Computed values

Within DFT-r2SCAN, ZrRu2 in contact with CdS(10-10) is found to have an interface energy E_int of 0.19 J/m².
TlYI4 (C2/m) was studied in r2SCAN+rVV10, where its electron effective mass m* equals 0.85 m_e.
A Sr vacancy defect in strontium magnesium molybdate (No. 87) was studied in DFT-HSE06, where its ε(+2/+1) − Ev equals 1.00 eV and its Ec − ε(+2/+1) equals 2.54 eV.
Ca2MnNb2O8 (No. 15) was studied in DFT-HSE06, where its theoretical bandgap equals 3.84 eV.